Simulation summary

Ag6 Ca12 Mg1 [Im-3, No. 204] by r²SCAN → calculated band gap Eg 0.0 eV
C₁₂H₂₈N₂O₄Pd [P-1, No. 2] by HSE → calculated band gap Eg 4.8 eV
Hg4SSeTe2 [I-4], +2.4% biaxial strain in the (100) plane by N12 → calculated band gap Eg 0.0 eV
Ag3 O4 Ta1 [C2/c, No. 15] by HSE → calculated band gap Eg 1.9 eV
Ag1 Br4 Cu1 Li2 [Pmn2₁, No. 31] by HSE → calculated band gap Eg 3.3 eV
Nb3 Ni1 S6 [P6₃22, No. 182] by HSE → calculated band gap Eg 0.0 eV [measured: band gap = 0 eV (metallic, no gap)]
Hf2 P1 Te2 [R-3m, No. 166], on the lattice of Hf2PSe2 by HISS+SOC → calculated band gap Eg 0.0 eV
SbAlCl6 [C2/m] by rev-vdW-DF2 → calculated band gap Eg 3.1 eV
Te [R-3] by TASK → calculated band gap Eg 1.5 eV [measured: Te (trigonal): band gap = 0.33 eV (thermal gap)]
ordered BeGe₀.₅Si₀.₅N₂ [I-4, No. 82] by HSE → calculated band gap Eg 4.7 eV
Br2 Cl2 K2 Zn1 [I4/mmm, No. 139] by DD-RSH-CAM → calculated band gap Eg 5.7 eV
Ag1 Ir1 O6 Rh1 [P-31c, No. 163] by HSE → calculated band gap Eg 0.0 eV
In2 Nb1 Pd3 [P4/mmm, No. 123] by r²SCAN → calculated band gap Eg 0.0 eV
Ga2 S1 Si1 [I-42d, No. 122], +1% uniaxial strain along [100] by r2SCAN-L → calculated band gap Eg 1.5 eV
YCoIn2 [Cmcm] by r²SCAN → calculated band gap Eg 0.0 eV
Al1 As1 Ca2 Fe1 O3 [P4/nmm, No. 129] by HSE → calculated band gap Eg 0.0 eV [measured: band gap = 0 eV (42622 type, a metal, no gap)]